Task: estimate the r²SCAN result for Ca2HfZrN4 (P2/m).
Answer: quadrupole coupling size (Zr) 13.5 MHz and highest NQR line (Zr) 4.06 MHz

Q: What does r²SCAN give for ThMgIr$_2$H$_6$ (R$\bar{3}$m)?
A: The quadrupole coupling size (Mg) is 11.4 MHz, the highest NQR line (Mg) is 3.42 MHz, the field gradient Vzz (H) is 1.05 ×10²¹ V/m², the field gradient's asymmetry (H) is 0.15, the quadrupole coupling size (H) is 0.073 MHz and the highest NQR line (H) is 0.057 MHz.